DFT results

compound & space group & system & functional & elastic Debye temperature [K] \\
\hline
Sc6ZrTiO2 & No. 8 & at the lattice parameters of Sc6HfZrO2 & r2SCAN meta-GGA & 431.1 \\
TaPd2Au & No. 139 & at the lattice parameters of TaPd2Cu & HISS & 349.7 \\
Sr2ScNbO6 & No. 12 & - & DFT (PBEsol) & 507.7 \\